Computed values

Task: estimate the GFN1-xTB (tight binding) result for tetragonal InGa$_2$P$_3$ in #119.
Answer: average volume per atom 23.4 Å³/atom